compound, functional, remark, intrinsic conductivity normalised by the relaxation time τ at 600 K [×10¹⁸ per Ω m s], intrinsic conductivity normalised by the relaxation time τ at 900 K [×10¹⁸ per Ω m s]
chalcopyrite silver gallium selenide, r²SCAN + spin-orbit coupling, "The undoped crystal's own electrons and holes change the coefficient by 10 μV/K or more up to 10¹⁸ per cm³ at 900 K, and the second set's often at heavier doping and lower temperature too. Those values hang on the gap, and on giving electrons and holes the same relaxation time. r2SCAN usually makes a gap too narrow. HSE06 gives these bands a gap of 1.37 eV", 0.0015, 0.042